Task: estimate the r²SCAN+rVV10 result for Y2SnAs (space group R-3m).
Answer: unscreened intraband plasma energy 3.76 eV, minimum principal-axis bare plasma energy ħω_p,min 1.95 eV, first (lowest) plasmon energy 15.26 eV, interband transition threshold 0.33 eV, total solar absorptance of an opaque surface 51 % and VLT (10 nm film) 37 %

Q: What does DFT (r2SCAN) give for Ag$_2$Al$_{13}$ (space group P$\bar{1}$, triclinic)?
A: The unscreened intraband plasma energy is 8.39 eV, the minimum principal-axis bare plasma energy ħω_p,min is 7.62 eV, the first (lowest) plasmon energy is 15.57 eV, the quasi-static Q$_{LSPR}$ (−ε$_1$/ε$_2$) at 633 nm is 1.2, the total solar absorptance of an opaque surface is 13 % and the VLT (10 nm film) is 9 %.

Task: estimate the DFT (r2SCAN) result for ordered MgGa$_{1.5}$Al$_{1.5}$ (space group Pmmm, orthorhombic).
Answer: unscreened intraband plasma energy 9.54 eV, minimum principal-axis bare plasma energy ħω_p,min 9.40 eV, first (lowest) plasmon energy 14.18 eV, quasi-static Q$_{LSPR}$ (−ε$_1$/ε$_2$) at 633 nm 1.4, total solar absorptance of an opaque surface 13 % and VLT (10 nm film) 9 %

Task: estimate the DFT (r2SCAN) result for Ba$_2$NiRh$_3$Sn$_4$ (space group P$\bar{4}$m2, tetragonal).
Answer: unscreened intraband plasma energy 3.84 eV, minimum principal-axis bare plasma energy ħω_p,min 1.99 eV, first (lowest) plasmon energy 11.34 eV, quasi-static Q$_{LSPR}$ (−ε$_1$/ε$_2$) at 633 nm 0.49, total solar absorptance of an opaque surface 39 % and VLT (10 nm film) 38 %

Task: estimate the DFT (r2SCAN) result for Ba$_2$Pd$_3$Zn (space group Pmm2, orthorhombic).
Answer: unscreened intraband plasma energy 3.76 eV, minimum principal-axis bare plasma energy ħω_p,min 2.64 eV, first (lowest) plasmon energy 6.40 eV, total solar absorptance of an opaque surface 53 %, VLT (10 nm film) 34 % and spectral extent of optical hyperbolicity 0.00 eV

Q: What does DFT (r2SCAN) give for Ba3Pt3Ga8 (space group Immm)?
A: The unscreened intraband plasma energy is 3.34 eV, the minimum principal-axis bare plasma energy ħω_p,min is 2.94 eV, the first (lowest) plasmon energy is 12.17 eV, the total solar absorptance of an opaque surface is 45 %, the VLT (10 nm film) is 23 % and the spectral extent of optical hyperbolicity is 0.00 eV.

Task: estimate the DFT (r2SCAN) result for LaYSeS (space group R3m, rhombohedral).
Answer: unscreened intraband plasma energy 3.61 eV, minimum principal-axis bare plasma energy ħω_p,min 2.42 eV, first (lowest) plasmon energy 11.87 eV, quasi-static Q$_{LSPR}$ (−ε$_1$/ε$_2$) at 633 nm 1.2, total solar absorptance of an opaque surface 40 % and VLT (10 nm film) 70 %

Q: What does DFT (r2SCAN) give for Hf$_2$SnB (space group R$\bar{3}$m, rhombohedral)?
A: The unscreened intraband plasma energy is 4.37 eV, the minimum principal-axis bare plasma energy ħω_p,min is 2.49 eV, the first (lowest) plasmon energy is 17.20 eV, the total solar absorptance of an opaque surface is 45 %, the VLT (10 nm film) is 23 % and the spectral extent of optical hyperbolicity is 0.00 eV.

Task: estimate the DFT (r2SCAN) result for ScHf$_2$Pd$_9$ (space group P4/mmm, tetragonal).
Answer: unscreened intraband plasma energy 3.57 eV, minimum principal-axis bare plasma energy ħω_p,min 3.50 eV, first (lowest) plasmon energy 0.73 eV, width of the transparent region above the plasmon frequency 0.00 eV, total solar absorptance of an opaque surface 47 % and VLT (10 nm film) 9 %

Task: estimate the DFT (r2SCAN) result for Ca$_2$RhO$_3$ (space group Immm, orthorhombic).
Answer: unscreened intraband plasma energy 3.05 eV, minimum principal-axis bare plasma energy ħω_p,min 0.11 eV, first (lowest) plasmon energy 1.98 eV, interband transition threshold 0.46 eV, width of the transparent region above the plasmon frequency 0.16 eV and total solar absorptance of an opaque surface 66 %

Task: estimate the DFT (r2SCAN) result for SrNbGe$_3$ (space group P6$_3$/mmc, hexagonal).
Answer: unscreened intraband plasma energy 3.06 eV, minimum principal-axis bare plasma energy ħω_p,min 2.74 eV, first (lowest) plasmon energy 15.33 eV, total solar absorptance of an opaque surface 49 %, VLT (10 nm film) 24 % and spectral extent of optical hyperbolicity 0.00 eV

Q: What does DFT (r2SCAN) give for MgZr$_6$Bi (space group Amm2, orthorhombic)?
A: The unscreened intraband plasma energy is 2.33 eV, the minimum principal-axis bare plasma energy ħω_p,min is 1.92 eV, the first (lowest) plasmon energy is 15.70 eV, the quasi-static Q$_{LSPR}$ (−ε$_1$/ε$_2$) at 633 nm is 0.11, the total solar absorptance of an opaque surface is 38 % and the VLT (10 nm film) is 20 %.

Q: What does DFT (r2SCAN) give for Ni$_2$ZnIn$_2$ (space group P$\bar{3}$m1, trigonal)?
A: The unscreened intraband plasma energy is 5.78 eV, the minimum principal-axis bare plasma energy ħω_p,min is 5.32 eV, the first (lowest) plasmon energy is 12.78 eV, the total solar absorptance of an opaque surface is 43 %, the VLT (10 nm film) is 27 % and the spectral extent of optical hyperbolicity is 0.00 eV.

Task: estimate the DFT (r2SCAN) result for Hf3AlB4 (space group Pmmm).
Answer: unscreened intraband plasma energy 3.68 eV, minimum principal-axis bare plasma energy ħω_p,min 3.23 eV, first (lowest) plasmon energy 20.93 eV, total solar absorptance of an opaque surface 47 %, VLT (10 nm film) 24 % and spectral extent of optical hyperbolicity 0.00 eV

Task: estimate the DFT (r2SCAN) result for V$_6$CoAs (space group Pm$\bar{3}$, cubic).
Answer: unscreened intraband plasma energy 2.90 eV, first (lowest) plasmon energy 20.89 eV, quasi-static Q$_{LSPR}$ (−ε$_1$/ε$_2$) at 633 nm 0.21, total solar absorptance of an opaque surface 34 %, VLT (10 nm film) 13 % and mean imaginary part of the interband dielectric function from 800 to 2500 nm 63

Q: What does DFT (r2SCAN) give for Ni$_3$PdGe$_4$ (space group Pm, monoclinic)?
A: The unscreened intraband plasma energy is 4.92 eV, the minimum principal-axis bare plasma energy ħω_p,min is 4.33 eV, the first (lowest) plasmon energy is 18.52 eV, the total solar absorptance of an opaque surface is 43 %, the VLT (10 nm film) is 21 % and the spectral extent of optical hyperbolicity is 0.00 eV.

Task: estimate the DFT (r2SCAN) result for BaYPd2Ga2 (space group P-3m1).
Answer: unscreened intraband plasma energy 4.35 eV, minimum principal-axis bare plasma energy ħω_p,min 2.32 eV, first (lowest) plasmon energy 11.55 eV, quasi-static Q$_{LSPR}$ (−ε$_1$/ε$_2$) at 633 nm 0.51, total solar absorptance of an opaque surface 37 % and VLT (10 nm film) 43 %

Q: What does DFT (r2SCAN) give for Y2CSb (space group R-3m)?
A: The unscreened intraband plasma energy is 4.48 eV, the minimum principal-axis bare plasma energy ħω_p,min is 0.93 eV, the first (lowest) plasmon energy is 15.63 eV, the total solar absorptance of an opaque surface is 47 % and the spectral extent of optical hyperbolicity is 0.70 eV.

Task: estimate the DFT (r2SCAN) result for LaPt$_3$Si (space group I4mm, tetragonal).
Answer: unscreened intraband plasma energy 3.68 eV, minimum principal-axis bare plasma energy ħω_p,min 3.31 eV, first (lowest) plasmon energy 12.14 eV, total solar absorptance of an opaque surface 43 %, VLT (10 nm film) 24 % and spectral extent of optical hyperbolicity 0.00 eV

Task: estimate the DFT (r2SCAN) result for Pt$_7$Ga$_3$ (space group C2/m, monoclinic).
Answer: unscreened intraband plasma energy 3.15 eV, minimum principal-axis bare plasma energy ħω_p,min 2.61 eV, first (lowest) plasmon energy 20.91 eV, total solar absorptance of an opaque surface 40 %, VLT (10 nm film) 18 % and spectral extent of optical hyperbolicity 0.00 eV

Q: What does DFT (r2SCAN) give for Nb$_4$Mo$_{11}$B$_{20}$ (space group Immm, orthorhombic)?
A: The unscreened intraband plasma energy is 5.37 eV, the minimum principal-axis bare plasma energy ħω_p,min is 4.23 eV, the quasi-static Q$_{LSPR}$ (−ε$_1$/ε$_2$) at 633 nm is 0.67, the total solar absorptance of an opaque surface is 31 %, the VLT (10 nm film) is 23 % and the spectral extent of optical hyperbolicity is 0.00 eV.

Q: What does DFT (r2SCAN) give for Y$_3$Au$_2$Al$_4$ (space group C2/m, monoclinic)?
A: The unscreened intraband plasma energy is 3.05 eV, the minimum principal-axis bare plasma energy ħω_p,min is 2.60 eV, the first (lowest) plasmon energy is 13.18 eV, the quasi-static Q$_{LSPR}$ (−ε$_1$/ε$_2$) at 633 nm is 0.27, the total solar absorptance of an opaque surface is 43 % and the VLT (10 nm film) is 33 %.

Q: What does DFT (r2SCAN) give for CaPd$_6$In (space group P$\bar{6}$m2, hexagonal)?
A: The unscreened intraband plasma energy is 3.80 eV, the minimum principal-axis bare plasma energy ħω_p,min is 3.59 eV, the first (lowest) plasmon energy is 8.55 eV, the quasi-static Q$_{LSPR}$ (−ε$_1$/ε$_2$) at 633 nm is 0.37, the total solar absorptance of an opaque surface is 39 % and the VLT (10 nm film) is 27 %.

Q: What does DFT (r2SCAN) give for Nb$_3$C$_2$ (space group R$\bar{3}$c, rhombohedral)?
A: The unscreened intraband plasma energy is 3.92 eV, the minimum principal-axis bare plasma energy ħω_p,min is 3.21 eV, the first (lowest) plasmon energy is 19.63 eV, the total solar absorptance of an opaque surface is 44 %, the VLT (10 nm film) is 19 % and the spectral extent of optical hyperbolicity is 0.00 eV.

Q: What does DFT (r2SCAN) give for Y3Ir8B6 (space group Fmmm)?
A: The unscreened intraband plasma energy is 2.56 eV, the minimum principal-axis bare plasma energy ħω_p,min is 1.52 eV, the first (lowest) plasmon energy is 18.30 eV, the total solar absorptance of an opaque surface is 49 %, the VLT (10 nm film) is 23 % and the spectral extent of optical hyperbolicity is 0.18 eV.

Task: estimate the DFT (r2SCAN) result for CaIr2In9 (space group P6/mmm).
Answer: unscreened intraband plasma energy 3.20 eV, minimum principal-axis bare plasma energy ħω_p,min 3.00 eV, first (lowest) plasmon energy 12.45 eV, quasi-static Q$_{LSPR}$ (−ε$_1$/ε$_2$) at 633 nm 0.07, total solar absorptance of an opaque surface 40 % and VLT (10 nm film) 14 %

Task: estimate the DFT (r2SCAN) result for Fe$_5$AlSi$_4$ (space group P4/mmm, tetragonal).
Answer: unscreened intraband plasma energy 4.09 eV, minimum principal-axis bare plasma energy ħω_p,min 3.34 eV, total solar absorptance of an opaque surface 54 %, VLT (10 nm film) 24 % and mean imaginary part of the interband dielectric function from 800 to 2500 nm 8.1